First-principles data

Calculations on ZnBa4Si3 (space group #25) with r²SCAN yield a calculated E_gap of 0.00 eV.
Calculations on W3TaTi (space group #8) with r²SCAN yield a worst-axis ρ_0λ of 12.9 ×10⁻¹⁶ Ω m².
With r²SCAN, we obtain for Ga2CuTi (space group #123) (remark: metallic, and in good metals electrons carry most of the heat) an electronic part of the thermal conductivity at 300 K derived from the electrical resistivity via the W–F law of 58 W m-1 K-1, a Pugh's ratio B/G of 1.74, a longitudinal elastic wave velocity (v_l) of 5.62 km s⁻¹, a transverse sound velocity of 3.21 km s⁻¹, a mean sound speed of 3.57 km s⁻¹, a Debye temp. of 438 K and a κ_min of 1.1 W m-1 K-1.
With r²SCAN, we obtain for TiHf2O6 (space group #136) an rms displacement of O along one axis at 0 K of 5.4 pm, an rms displacement of O along one axis at 300 K of 7.2 pm, an rms displacement of Ti along one axis at 0 K of 3.9 pm, an rms displacement of Ti along one axis at 300 K of 6.6 pm, an rms displacement of Hf along one axis at 0 K of 2.9 pm and an rms displacement of Hf along one axis at 300 K of 6.1 pm.
With LDA, we obtain for Sn substituting for Ga in Ta2GaC MAX phase (space group P63/mmc) (1 in 8) a N(E) within ~0.4 eV of E_F of 0.377 states/eV per atom.
Calculations on GaP (110) (F-43m)/MoS2 (0001) (R3m) with r²SCAN+rVV10 yield a work of separation per unit area of 0.264 J/m2, a smallest cross-interface atomic separation of 3.37 Å and a potential step due to the interface dipole of -0.0798 eV.
Calculations on BaFe2(P2O7)2 (space group C2/c) with r²SCAN+U and HSE06 yield a highest infrared-active longitudinal optical mode frequency of 1244 1/cm.
With r²SCAN, we obtain for Sn2Pd3Ni (space group #72) a bare intraband plasma frequency ħω_p of 2.94 eV, a minimum principal-axis bare plasma energy ħω_p,min of 2.41 eV, an energy of the lowest plasmon mode of 14.67 eV, a plasmonic quality factor −ε_1/ε_2 at 633 nm of 0.34, a solar absorptance of an opaque sample of 37 % and a visible light transmission (VLT) through a 10 nm film of 25 %.
Calculations on Be3Mn4Si3O12Se (space group P-43n) with r²SCAN+U and HSE06 yield a highest electromechanical coupling k² in the thickness-shear mode of 1.1 %, a largest effective transverse piezoelectric coefficient of a clamped film of 0.21 C/m² and a largest energy harvesting figure of merit e_31,f²/ε of 0.76 GPa.
With r²SCAN+rVV10, we obtain for Ba3O2Cl2 (space group #12) a shortest Ba–O bond length of 2.51 Å and a shortest Ba–Cl bond length of 3.15 Å.
Calculations on Y6Pd2Ag (space group Immm) with r²SCAN yield a worst-axis ρ_0λ of 52.1 ×10⁻¹⁶ Ω m².
With HSE06, we obtain for CeLiOS (space group #129) a calculated E_g^dir of 2.90 eV.
Calculations on Ag4Ir3WS8O32 (space group #2) with r²SCANh (remark: the magnetic order is undecided) yield a magnetic moment per atom of 0.06 μ_B/atom.
With r²SCAN, we obtain for Pt2CoSc4 (space group #166) a ħω_p of 3.61 eV, a √⟨v_F²⟩ of 4.75 ×10⁵ m/s, a ρ_0 × λ of 18.5 ×10⁻¹⁶ Ω m², a smallest intraband plasma frequency of 3.51 eV, a max. plasma freq. of 3.66 eV and a product of bulk resistivity and mean free path (ρ_0λ) along the optimal axis of 17.8 ×10⁻¹⁶ Ω m².
With r²SCAN, we obtain for In2Mg2Sr2Ba (space group #166) a modulus of the strontium nuclear quadrupole coupling e²Qq/h of 11.6 MHz, a highest NQR transition frequency for Sr of 1.94 MHz, a principal component of the electric field gradient at the magnesium site of 2.68 ×10²¹ V/m², a (V_xx − V_yy)/V_zz at the Mg site of 0.00, a modulus of the magnesium nuclear quadrupole coupling e²Qq/h of 12.9 MHz and a highest NQR transition frequency for Mg of 3.86 MHz.
With r²SCAN+rVV10, we obtain for Pd (100) (Fm-3m)/Cs2HgO2 (001) (I4/mmm) (remark: this method failed a lab check: work of separation) a work of separation per unit area of 0.474 J/m2.